At the r2SCAN+rVV10 level, Fr2RbScCl6 in Fm-3m shows a highest NQR line (Cl) of 4.02 MHz.
According to r2SCAN+rVV10, NaYMgCl6 in P-31c has a highest NQR line (Mg) of 0.025 MHz, a field gradient Vzz (Cl) of -5.38 ×10²¹ V/m², a field gradient's asymmetry (Cl) of 0.19, a quadrupole coupling size (Cl) of 10.6 MHz and a highest NQR line (Cl) of 5.35 MHz.
At the DFT-r2SCAN level, Yb2ScNbO6 in Fm-3m, #225 shows a highest NQR line (O) of 0.461 MHz.
At the r2SCAN+U level, SrBi4Cu3O12 in Im-3, #204 shows a highest NQR line (O) of 1.75 MHz.